Q: What does r²SCAN give for a (010)-oriented surface of orthorhombic Ba3In (Pnma)?
A: The surface energy per unit area is 0.35 J/m².

Q: What does r²SCAN give for a (100)-oriented surface of monoclinic Ba2Zr6O13 (C2/m) (outermost layer half a plane of O, subsurface Ba)?
A: The surface energy per unit area is 0.75 J/m².

Task: estimate the MACE-MPA-0 (machine-learned potential) result for a (100)-oriented surface of monoclinic MgLa2Y (C2/m) (10.5 Å thick).
Answer: surface energy per unit area 0.70 J/m²

Task: estimate the r²SCAN result for the (001) surface of Mg6GaGe2 (Immm) (ending in Mg2Ge over Mg2Ga).
Answer: surface energy per unit area 0.81 J/m²

Task: estimate the r²SCAN result for a (0001)-oriented surface of rhombohedral Yb2Zr4Nb4C9 (R-3m).
Answer: surface energy per unit area 0.75 J/m²

Q: What does rVV10 give for a (100)-oriented surface of tetragonal URh2Ge2 (P4/nmm) (4.1 Å thick) (remark: not the ground state; doubtful: it includes the strain energy of another functional's geometry)?
A: The surface energy per unit area is 1.31 J/m².

Q: What does r²SCAN give for a (311)-oriented surface of cubic Ta3Cr3N (Fd-3m)?
A: The surface energy per unit area is 3.08 J/m².

Task: estimate the r2SCAN+rVV10 result for the (12-32) surface of SnGe6 (R-3).
Answer: surface energy per unit area 1.16 J/m²

Q: What does r²SCAN give for the (105) surface of Tb5Zn4In (P4/mmm)?
A: The surface energy per unit area is 1.10 J/m².

Task: estimate the HSE result for a (110)-oriented surface of tetragonal Fe2PtPdNi2 (P4/mmm) (7.4 Å thick) (remark: doubtful: it includes the strain energy of another functional's geometry).
Answer: surface energy per unit area 1.65 J/m²

Q: What does r²SCAN give for a (211)-oriented surface of cubic TaRu3 (Pm-3m)?
A: The surface energy per unit area is 2.91 J/m².

Task: estimate the r²SCAN result for a (110)-oriented surface of cubic Pd3Cu5 (Im-3m).
Answer: surface energy per unit area 1.59 J/m²